DFT results

When tetragonal Ba<sub>7</sub>CsNb<sub>4</sub>O<sub>24</sub>Ta<sub>4</sub> (P4mm, tetragonal) is calculated with r2SCAN, from the optical spectrum, the intraband plasma frequency is 4.13 eV. When orthorhombic intermetallic BaGaBi<sub>2</sub> (Cmcm, orthorhombic) is calculated with r2SCAN, from the optical spectrum, the intraband plasma frequency is 4.00 eV. We ran r2SCAN+rVV10, from the optical spectrum on trigonal Cl<sub>2</sub>GaHf<sub>2</sub>InN<sub>2</sub> (P-3, trigonal) (wavelength: 633, thickness: 10) and found that its intraband plasma frequency is 3.59 eV. We ran PBEsol, from the optical spectrum on rhombohedral Nd<sub>3</sub>Th<sub>4</sub>N<sub>7</sub> (neodymium thorium nitride) (R3, rhombohedral) (wavelength: 633, thickness: 10) and found that its intraband plasma frequency is 4.83 eV. We ran r2SCAN, from the optical spectrum on tetragonal intermetallic FeCoBe<sub>2</sub> (I4/mmm, tetragonal) and found that its intraband plasma frequency is 3.99 eV. When hexagonal Hf<sub>2</sub>Al<sub>3</sub>C<sub>4</sub> (hafnium aluminum carbide) (P6<sub>3</sub>/mmc, hexagonal) is calculated with r2SCAN, from the optical spectrum, the intraband plasma frequency is 3.98 eV. When trigonal intermetallic YAg<sub>3</sub>In<sub>2</sub> (P-3m1, trigonal) is calculated with r2SCAN, from the optical spectrum, the intraband plasma frequency is 5.29 eV. We ran r2SCAN, from the optical spectrum on trigonal SnTe<sub>2</sub> (tin telluride) (P-3m1, trigonal) and found that its intraband plasma frequency is 6.40 eV. When Pt2InTe3 (P-3m1) is calculated with r2SCAN, from the optical spectrum, the intraband plasma frequency is 2.70 eV. When tetragonal Sc<sub>4</sub>ZrN<sub>4</sub> (scandium zirconium nitride) (I4/m, tetragonal) (wavelength: 555, thickness: 200) is calculated with PBEsol, from the optical spectrum, the intraband plasma frequency is 3.44 eV. When LiNiZn3 (Cmcm) is calculated with r2SCAN, from the optical spectrum, the intraband plasma frequency is 7.20 eV. We ran r2SCAN, from the optical spectrum on monoclinic Fe<sub>13</sub>Ge<sub>2</sub> (iron germanide) (C2/m, monoclinic) (wavelength: 633, thickness: 10) and found that its intraband plasma frequency is 4.24 eV.